{"compound": "NpAl3", "space_group": "Pm-3m", "method": "DFT-r2SCAN", "colour parameter L*": 79, "redness (a*)": -2, "CIELAB yellow-blue coordinate b*": 0.00, "C*": 2}
{"compound": "BaAuGa intermetallic", "space_group": "P2₁3", "system": "(201) face", "method": "DFT-r2SCAN", "E_surf [J m⁻²]": 0.72}
{"compound": "BaZnO₂ (barium zinc oxide)", "space_group": "P3₁21", "method": "DFT-r2SCAN", "lowest q = 0 optical phonon frequency ν_opt (minus sign if imaginary) [1/cm]": 75.96, "average lattice thermal conductivity at room temperature [W/m·K]": 2.833, "phonon thermal conductivity κph in the plane normal to c at room temperature [W/m·K]": 2.676, "κL,c(300 K) [W/m·K]": 3.148, "κl,avg (300 K, no isotope scattering) [W/m·K]": 2.842}
{"compound": "La₄SiAs₂", "space_group": "I4̄2d", "system": "(110) face, a half layer of Si termination above LaAs", "method": "r2SCAN+rVV10", "averaged surface energy E_surf [J m⁻²]": 1.17, "azimuthally averaged mean surface stress (tensile > 0) [N/m]": 0.1}
{"compound": "Rb2LiScBr6", "space_group": "Fm-3m", "method": "r2SCAN+SOC", "coefficient α of the linear-in-k spin splitting in the conduction band [eV Å]": 0.00}
{"compound": "Ti₀.₇₆₂Ge₀.₂₃₈O₂", "space_group": "P4₂/mnm", "system": "random-alloy phase", "method": "DFT-HSE06", "theoretical band gap with SOC [eV]": 3.40}
{"compound": "Hf₃TaC (hafnium tantalum carbide)", "space_group": "Pm3̄m", "method": "RPA@r2SCAN", "E_form [eV per atom]": -0.22}
{"compound": "La2CuZn", "space_group": "P4/mmm", "method": "DFT-r2SCAN", "colour parameter L*": 81, "redness (a*)": -3, "CIELAB yellow-blue coordinate b*": 1, "C*": 3}
{"compound": "MgZnSnSb₂Te", "space_group": "P3m1", "system": "start: HSE06", "method": "G0W0 from HSE06 with spin-orbit coupling", "energy margin of the topological classification (G0W0) [eV]": 0.25, "E_inv (G0W0, negative for inverted bands) [eV]": -0.25, "lasting inversion energy from one-shot GW [eV]": -0.25}
{"compound": "CsKHfO₃ (cesium potassium hafnium oxide)", "space_group": "Cmcm", "method": "DFT-r2SCAN", "energy above the hull (EAH) [meV atom⁻¹]": 0.0, "cohesive energy per atom [eV per atom]": 5.46, "mass per unit volume [g/cm^3]": 5.53, "formation energy with SOC [eV per atom]": -2.723}
{"compound": "Hg3Zn3Se4S2", "space_group": "I-42d", "system": "(106) surface", "method": "DFT-r2SCAN", "E_surf [J m⁻²]": 0.31}
{"compound": "InCmCl₆", "space_group": "C2", "method": "r2SCAN+rVV10", "chlorine 3p occupation number per atom": 5.4, "centroid of the occupied Cl 3p PDOS (E_VBM = 0) [eV]": -1.62}
{"compound": "V₂Nb₅ intermetallic", "space_group": "R3̄m", "method": "DFT-r2SCAN", "lowest q = 0 optical phonon frequency ν_opt (minus sign if imaginary) [1/cm]": 102.7}
{"compound": "Ni₂Rh₅Ir₂ intermetallic", "space_group": "P1̄", "method": "DFT-r2SCAN", "volume per atom [Å3/atom]": 13.2}
{"compound": "MoSn₃S₇Te", "space_group": "P3m1", "method": "PBEsol+DMFT", "maximum long-time d-shell magnetic moment in the paramagnetic phase [μ_B]": 1.013, "largest instantaneous d-shell magnetic moment [μ_B]": 2.090, "m*/m_band": 1.569}
{"compound": "NaTi₃C₂O₂", "space_group": "R3̄m", "method": "DFT-r2SCAN", "theoretical E_gap [eV]": 0.00}